First-principles data

2H-WSe2, temperature: 300; Boltzmann equation in r²SCAN+rVV10; mean relative spectral width of the phonon modes at 300 K from Boltzmann transport theory at the r²SCAN level: 0.20 %; r2SCAN BTE coherent share of κ_lat at 300 K: 0.00 %
Co2PS3 in P2_1, monoclinic; r²SCAN; shear modulus G: 96 GPa; Young's modulus: 232 GPa
CrMn2Zn intermetallic in P4/mmm, tetragonal; r²SCAN; free-carrier plasma energy without interband screening: 4.61 eV; minimum unscreened plasma energy over polarizations: 4.41 eV; first (lowest) plasmon energy: 14.28 eV; plasmonic figure of merit −ε′/ε″ at 633 nm: 0.01; solar-weighted absorptance of an optically thick sample: 47 %; visible transmittance T_vis at a film thickness of 10 nm: 33 %
nickel aluminum silicide (Ni4AlSi) in C2/m, monoclinic; r²SCAN; Drude plasma frequency: 5.78 eV; Fermi velocity vF (rms): 5.02 ×10⁵ m/s; ρ0 × λ: 7.70 ×10⁻¹⁶ Ω m²; minimum plasma energy ħω_p: 5.49 eV; ħω_p (max): 5.94 eV; product of bulk resistivity and mean free path (ρ0λ) along the optimal axis: 6.91 ×10⁻¹⁶ Ω m²
Cs2KAsBr6 in Fm-3m, cubic; HSE06; calculated VBM–CBM gap: 3.7 eV
a-Si33.33O66.67, O vacancy; HSE06 (remark: this method failed its lab check; a learned potential made the glass; HSE06 spreads holes too much in silica; often metastable); σ of ε(0/-1) − E_VBM over sites: 0.28 eV
MgTi2CoIr2Ga2 in P-4m2, tetragonal; r²SCAN; 11 component of the elastic stiffness tensor in Voigt notation: 310 GPa; 12 component of the elastic stiffness tensor in Voigt notation: 81.8 GPa; 13 component of the elastic stiffness tensor in Voigt notation: 152 GPa; 33 component of the elastic stiffness tensor in Voigt notation: 212 GPa; 44 component of the elastic stiffness tensor in Voigt notation: 122 GPa; 66 component of the elastic stiffness tensor in Voigt notation: 36.3 GPa
Rb2O2H2SeCl4 in Cmc2_1, orthorhombic; r²SCAN; 11 component of the elastic stiffness tensor in Voigt notation: 23.0 GPa; 12 component of the elastic stiffness tensor in Voigt notation: 12.1 GPa; 13 component of the elastic stiffness tensor in Voigt notation: 8.5 GPa; 22 component of the elastic stiffness tensor in Voigt notation: 25.9 GPa; 23 component of the elastic stiffness tensor in Voigt notation: 11.9 GPa; 33 component of the elastic stiffness tensor in Voigt notation: 25.7 GPa